First-principles data

According to r2SCAN+rVV10, In6Se3S2 (R-3m) has a heat of formation of -0.53 eV atom⁻¹.
According to r2SCAN meta-GGA, Hf$_{2}$AuSi$_{2}$ (P4/mbm) has a volume-normalised absorption cross-section of a small spherical particle in water over 400–700 nm of 11 μm²/μm³ and a volume-normalised absorption cross-section of a small spherical particle in water over 700–1350 nm of 4.5 μm²/μm³.